{"formula": "SrSi6N8", "sg": "Imm2", "case": "(010) surface, ending in 2 N over N", "xc": "DFT-r2SCAN", "ESS − EV (filled surface states) [eV]": 0.48, "lowest empty surface level below the bottom of the conduction band [eV]": 0.65, "tensile surface stress τ averaged over in-plane directions [N/m]": 0.0}
{"formula": "BeF₂ (101̄0) deposited on BeSe (110)", "xc": "r2SCAN+rVV10", "work of separation [J/m^2]": 1.13, "shortest interatomic distance across the interface [Å]": 1.54, "interface dipole Δ [eV]": 0.24}
{"formula": "full-Heusler AlFe₂Ta", "sg": "Fm3̄m", "xc": "DFT-r2SCAN", "Fröhlich α (electrons)": 0.283, "e⁻ polaron binding energy [meV]": 12, "Frohlich coupling strength for holes": 0.250, "stabilisation energy of the hole polaron [meV]": 10, "polaron-renormalised hole mass [m_e]": 0.82, "average LO phonon energy [meV]": 41}
{"formula": "high-temperature hexagonal Al₂BaO₄", "xc": "DFT-r2SCAN", "ε∞": 2.86, "phonon contribution to the static permittivity": 9.76, "refractive index": 1.69, "Δn": 0.010, "reflectance R (hν < Eg)": 0.066, "αel [Å³ per formula unit]": 9.52, "experiment": "Al2BaO4 (P63): refractive index 1.683 (at 589 nm)"}
{"formula": "Hf₂N₂S", "sg": "Immm", "case": "P atom occupying a S lattice site", "xc": "r2SCAN with HSE06 band edges", "(+1/0) donor level above the valence band [eV]": 0.59, "(+1/0) donor level below the conduction band [eV]": 2.61, "(0/-1) acceptor level above the valence band [eV]": 0.79, "(0/-1) acceptor level below the conduction band [eV]": 2.41}
{"formula": "FeGaInMn", "sg": "Pmmm", "case": "(010) in-plane biaxial strain of -3%, no out-of-plane cell relaxation", "xc": "DFT-HSE06", "remark": "without LO-TO splitting", "highest optical phonon frequency at Γ [cm-1]": 235}
{"formula": "Sn3SiO5", "sg": "C2", "xc": "r2SCAN+rVV10", "energy above the convex hull of competing phases [meV atom⁻¹]": 42}
{"formula": "Np", "sg": "Pnma", "xc": "DFT-r2SCAN", "distance between nearest neptunium atoms [Å]": 2.45}
{"formula": "Zr5Al", "sg": "P-62m", "xc": "DFT-r2SCAN", "unscreened Drude plasma energy [eV]": 2.56, "lowest of the three principal unscreened plasma energies [eV]": 2.38, "lowest plasmon energy [eV]": 16.10, "−Re(ε)/Im(ε) at a wavelength of 633 nm": 0.25, "total solar absorptance of an opaque surface [%]": 37, "visible light transmission (VLT) through a 10 nm film [%]": 19}
{"formula": "4H-CSi", "case": "Cu in an interstitial position, Δμ at the growth limit of lowest defect ΔHf", "xc": "r2SCAN with HSE06 band edges", "formation energy (charge 0, Fermi level at VBM) [eV]": 6.33, "formation energy (charge -1, Fermi level at VBM) [eV]": 10.18}
{"formula": "CoMnO4", "sg": "C2/c", "xc": "r2SCAN+U", "C44 [GPa]": 85.2, "C55 [GPa]": 87.9, "C66 [GPa]": 94.3, "C15 [GPa]": 2.2, "C25 [GPa]": 0.4, "C35 [GPa]": 1.2}
{"formula": "AuBaGa₂", "sg": "R3̄m", "xc": "DFT-r2SCAN", "mean atomic volume [Å^3/atom]": 26}